DFT results

## Ca₆Si₂NH (P2₁/c, no. 14)
r²SCAN shifted to the HSE06 gap results
refractive index at long wavelengths: 3.22
electronic permittivity: 10.4
refractive index at 589 nm: 4.02
birefringence at long wavelengths: 0.022
birefringence at 589 nm: 0.116
onset of direct absorption at 1 per μm: 1.39 eV

## Sn3(P2O7)2 (P21/c)
r²SCAN shifted to the HSE06 gap results
refractive index at long wavelengths: 1.73
electronic permittivity: 3.00
refractive index at 589 nm: 1.76
birefringence at long wavelengths: 0.011
birefringence at 589 nm: 0.012
Abbe number: 35

## RbBr₂Cl (R3m, no. 160)
r²SCAN+rVV10 shifted to the HSE06 gap results
refractive index at long wavelengths: 1.99
electronic permittivity: 3.98
refractive index at 589 nm: 2.10
birefringence at long wavelengths: 0.914
birefringence at 589 nm: 1.107
onset of direct absorption at 1 per μm: 3.50 eV

## CsYBeSe3 (Cmcm)
r²SCAN+rVV10 shifted to the HSE06 gap results
refractive index at long wavelengths: 2.24
electronic permittivity: 5.00
refractive index at 589 nm: 2.35
birefringence at long wavelengths: 0.101
birefringence at 589 nm: 0.139
Abbe number: 14

## C₉H₁₂N₂O₄ (P2₁, no. 4)
r²SCAN+rVV10 shifted to the HSE06 gap results
refractive index at long wavelengths: 1.76
electronic permittivity: 3.10
refractive index at 589 nm: 1.82
birefringence at long wavelengths: 0.109
birefringence at 589 nm: 0.101
Abbe number: 16

## Li2TcBr6 (R-3)
r²SCAN+rVV10 shifted to the HSE06 gap results
refractive index at long wavelengths: 2.17
electronic permittivity: 4.69
refractive index at 589 nm: 2.34
birefringence at long wavelengths: 0.023
birefringence at 589 nm: 0.027
Abbe number: 6.6

## V₄Mo₂O₁₃ (P1, no. 1)
r²SCAN+U shifted to the HSE06 gap results
refractive index at long wavelengths: 2.57
electronic permittivity: 6.58
refractive index at 589 nm: 2.63
birefringence at long wavelengths: 0.409
birefringence at 589 nm: 0.425
onset of direct absorption at 1 per μm: 1.37 eV

## K₂PmHoTe₄ (P2/m, no. 10)
r²SCAN+rVV10 shifted to the HSE06 gap results
refractive index at long wavelengths: 2.51
electronic permittivity: 6.31
refractive index at 589 nm: 2.84
birefringence at long wavelengths: 0.184
birefringence at 589 nm: 0.344
onset of direct absorption at 1 per μm: 2.71 eV

## LaRhTe (F-43m)
r²SCAN+rVV10 shifted to the HSE06 gap results
refractive index at long wavelengths: 3.73
electronic permittivity: 13.9
refractive index at 589 nm: 4.63
onset of direct absorption at 1 per μm: 1.51 eV
calculated onset above band gap: 0.27 eV
onset of direct absorption at 10 per μm: 1.66 eV

## CdAl₄P₄Se (R3m, no. 160)
r²SCAN shifted to the HSE06 gap results
refractive index at long wavelengths: 2.66
electronic permittivity: 7.06
refractive index at 589 nm: 2.84
birefringence at long wavelengths: 0.068
birefringence at 589 nm: 0.084
onset of direct absorption at 1 per μm: 3.17 eV

## Na3Ba2NpS6 (C2/m)
r²SCAN+rVV10 shifted to the HSE06 gap results
refractive index at long wavelengths: 2.23
electronic permittivity: 4.96
refractive index at 589 nm: 2.46
birefringence at long wavelengths: 0.076
birefringence at 589 nm: 0.131
onset of direct absorption at 1 per μm: 2.23 eV

## K₃Tl₃CrBr₈ (C2/m, no. 12)
r²SCAN+U+rVV10 shifted to the HSE06 gap results
refractive index at long wavelengths: 1.78
electronic permittivity: 3.16
refractive index at 589 nm: 1.82
birefringence at long wavelengths: 0.055
birefringence at 589 nm: 0.061
Abbe number: 27